Calculated properties

a (010)-oriented HgZn2SSe2 surface (Cm) (8.0 Å film) was studied in DFT (PBEsol), where its calculated direct gap Eg,dir equals 1.404 eV.

Within optB88-vdW, Mo3Ge2Sn (P3m1) (remark: doubtful: it includes the strain energy of another functional's geometry) is found to have a heat of formation of 0.60 eV per atom.

BaSr14Ca (P4/mmm) was studied in r2SCAN meta-GGA, where its modulus of elasticity in shear equals 4.8 GPa, its modulus of elasticity equals 12.5 GPa, its Poisson ratio equals 0.30, its mass per unit volume equals 2.63 g/cc, its bulk modulus −V(∂P/∂V) equals 10.5 GPa and its universal anisotropy factor AU equals 9.5.

Within GW (G0W0 from HSE06), CsMnSb (P4/nmm) is found to have a calculated direct gap Eg,dir of 1.338 eV.

Within r2SCAN+U, scaled to measurement, monazite-type calcium selenate (ion: Mn2+, site: Ca) is found to have an Eem(Mn²⁺) from r²SCAN+U of 2.07 eV.

Within r2SCAN meta-GGA, a Li contact on CdZnTe2(001) is found to have an interfacial energy of -3.60 J m⁻².

Within r2SCAN meta-GGA, Ti3V4Mo2 (C2/m) is found to have a C46 of -11.5 GPa.

CrPd9Sb2 (P4/mmm) was studied in r2SCAN meta-GGA, where its net magnetization equals 0.00 μB/atom.

Within MACE-MPA-0 (machine-learned potential), Al(Co) in Fe7Co (Pmmm) (1 in 4) is found to have a ΔE_sub of -0.39 eV.

HfTi3Rh2 (P4mm) was studied in r2SCAN meta-GGA, where its ε2^inter(3 eV) equals 15 and its ε2^inter(5 eV) equals 11.

Electrons in BaSrZn2O2Te2 (P3m1) was studied in r2SCAN+SOC, where its peak thermoelectric power factor per relaxation time at room temperature equals 16 ×10¹⁰ W/(m K² s), its peak thermoelectric power factor per relaxation time at 600 K equals 47 ×10¹⁰ W/(m K² s) and its peak thermoelectric power factor per relaxation time at 900 K equals 80 ×10¹⁰ W/(m K² s).

Within HSE06 hybrid DFT, B19 MoRh (Pmma) is found to have a lowest zone-center optical phonon frequency (negative if imaginary) of -83.49 cm-1.

The (001) surface of LiNd6O4(BO3)3F2 (C2/c) was studied in r2SCAN meta-GGA, where its E_surf equals 0.77 J m⁻².

Ti2NiIrCu2Ga2 (P-4m2) was studied in r2SCAN meta-GGA, where its average Bader charge of Ti equals 1.43 e, its average Bader charge of Ni equals -0.86 e, its average Bader charge of Ir equals -1.63 e, its average Bader charge of Cu equals -0.31 e and its average Bader charge of Ga equals 0.13 e.

Within DFT (PBEsol), Cd2I3Cl3 (C2) is found to have a lowest zone-center optical phonon frequency (negative if imaginary) of 22.55 cm-1, an orientationally averaged electronic relative permittivity εr,∞ of 3.361 and an orientationally averaged refractive index in the long-wavelength limit of 1.833.

Within r2SCAN+rVV10, BaZnP (C2/m) is found to have a ρλ figure of merit along the worst transport axis of 363 ×10⁻¹⁶ Ω m².

La3CoO6 (Cmc21) was studied in r2SCAN+U, where its specific heat at constant volume at 298 K equals 0.366 J/(g K).

Sr2NiAgAs4 (Amm2) was studied in r2SCAN meta-GGA, where its plasma energy ħω_p equals 4.46 eV, its RMS Fermi velocity equals 5.94 ×10⁵ m/s, its λ × ρ0 equals 16.0 ×10⁻¹⁶ Ω m², its ωp,min equals 2.11 eV, its Drude plasma energy (maximum over directions) equals 6.09 eV and its product of bulk resistivity and mean free path (ρ0λ) along the optimal axis equals 9.68 ×10⁻¹⁶ Ω m².

The O(As)–H(i) complex in aluminium arsenide (AlAs) was studied in r2SCAN meta-GGA, where its association energy (> 0 is attractive) for O(As)^{+1} + H(i)^{+1} ⇌ (O(As)-H(i))^{+2} equals 0.06 eV and its association energy (> 0 is attractive) for O(As)^{+1} + H(i)^{-1} ⇌ (O(As)-H(i))^{0} equals 1.90 eV.

Within r2SCAN+rVV10, TlInF2 (P4mm) is found to have an average Bader volume per Tl atom of 28.7 Å3, an average Bader volume per In atom of 24.2 Å3 and an average Bader volume per F atom of 13.9 Å3.

A sheet of TeAsCl (P3m1) (1 layer) was studied in r2SCAN+D3(BJ), where its mean nearest-neighbour distance equals 2.736 Å, its vertical distance between the top and bottom atoms equals 3.148 Å and its lattice constant a equals 3.890 Å.

Se(O) in barium cuprate (BaCuO2) (P4/mmm) (1 in 16) was studied in HSE06 hybrid DFT, where its ΔE_sub equals 2.89 eV.

Within r2SCAN meta-GGA, Nb2PdTe6 (C2/m) is found to have a heat of formation of -0.45 eV per atom.

Within HSE06 hybrid DFT, Gd2TiO5 (P21/c) is found to have a calculated band gap of 5.52 eV.

PtCu4Zn3 (Pmma) was studied in r2SCAN meta-GGA, where its dNN(Cu–Zn) equals 2.55 Å and its dNN(Pt–Cu) equals 2.63 Å.

LaMn2Rh3 (P6/mmm) was studied in r2SCAN meta-GGA, where its real part of the dielectric constant at a wavelength of 633 nm equals -5.9 and its imaginary part of the dielectric constant at a wavelength of 633 nm equals 22.

Within r2SCAN meta-GGA, LaZnSbO (P4/nmm) is found to have a heat of formation of -1.95 eV per atom.

Within DFT (PBEsol), B2S3 (Cmc21) (+1% uniaxial strain along [100], other dimensions held) is found to have a static dielectric constant κ of 8.6.

Within r2SCAN meta-GGA, Mo4Cr3WMn4Al4 (P-43m) (remark: doubtful: the cell isn't fully relaxed) is found to have a density of states within about 0.4 eV of the Fermi energy of 0.716 states/eV per atom, a DOS spin polarization near EF of -21.39 %, a maximum site-projected spin moment of 2.673 μB and an alloy formation enthalpy from the F-43m parent compounds MoCrMnAl and MoWMnAl of 27.17 meV atom⁻¹.

HfMoSi2C4 (P3m1) was studied in r2SCAN meta-GGA (remark: doubtful: the average over energy may be far from the value at the Fermi level itself, and can even change the other way), where its density of states within about 0.2 eV of the Fermi energy equals 0.346 states/eV per atom.

amorphous Fe75Co15B10 was studied in r2SCAN meta-GGA (remark: a learned potential made the glass; some cells are partly ordered; this method failed its lab check), where its lattice thermal conductivity κL at room temperature equals 1 W m-1 K-1.

Within r2SCAN+rVV10, C16H24Cl2N2O4 (P-1) is found to have an energy above the hull (EAH) of 199 meV atom⁻¹, a cohesion energy of 4.53 eV per atom and a mass per unit volume of 1.57 g/cc.